First-principles data

| Formula | Space group | Theory | Remark | Result | lab value |
|---|---|---|---|---|---|
| AlZnNa₂F₇ weberite | - | DFT-r2SCAN | has imaginary modes | ε_∞ 1.96; refractive index (RI) 1.40; optical birefringence 0.005; reflectance R (hν < E_g) 0.028; electronic polarizability 7.57 Å³ per formula unit; maximum polar-mode LO frequency ω_LO 711 cm-1 | - |
| HgMgSe₂ | R3m, no. 160 | DFT-HSE06 | - | ε_∞ 6.48; refractive index (RI) 2.55; optical birefringence 0.115; reflectance R (hν < E_g) 0.190; electronic polarizability 17.0 Å³ per formula unit | - |
| Re₃Ba₅O₁₅Br | P6₃cm, no. 185 | DFT-HSE06 | - | ε_∞ 3.51; refractive index (RI) 1.87; optical birefringence 0.057; reflectance R (hν < E_g) 0.092; electronic polarizability 44.7 Å³ per formula unit | - |
| coesite (silica) | - | DFT-r2SCAN | - | ε_∞ 2.54; ionic permittivity 2.52; refractive index (RI) 1.59; optical birefringence 0.004; reflectance R (hν < E_g) 0.052; electronic polarizability 2.78 Å³ per formula unit | refractive index 1.6 (coesite, at 589 nm), size of the birefringence 0.005 (coesite, at 589 nm); SiO2 (amorphous): electronic permittivity 2.098 (extrapolated from visible refractive index, refractive index dispersion) |
| GeBO₃ | P2₁/c, no. 14 | DFT-HSE06 | - | ε_∞ 2.47; lowest zone-centre optical mode frequency 65 cm-1; maximum zone-center phonon frequency with LO-TO splitting 1438 cm-1 | - |
| Pb₂O₃ (lead sesquioxide) | R-3, no. 148 | DFT-r2SCAN | - | ε_∞ 5.37; ionic permittivity 7.39; refractive index (RI) 2.32; optical birefringence 0.172; reflectance R (hν < E_g) 0.158; electronic polarizability 12.6 Å³ per formula unit | - |
| YPS4 | P-1 | r²SCAN and r²SCAN+rVV10 | - | ε_∞ 4.89; ionic permittivity 3.06; refractive index (RI) 2.21; optical birefringence 0.312; reflectance R (hν < E_g) 0.142; electronic polarizability 19.1 Å³ per formula unit | - |
| Sr2CrWO6 | I4/mmm | r²SCAN+U and HSE06 | has imaginary modes | ε_∞ 4.92; refractive index (RI) 2.22; optical birefringence 0.015; reflectance R (hν < E_g) 0.143; electronic polarizability 16.5 Å³ per formula unit; maximum polar-mode LO frequency ω_LO 836 cm-1 | - |